## Cs2SrGeCl6 [Fm-3m, no. 225]
r2SCAN+rVV10 results
highest NQR line (Cl): 6.47 MHz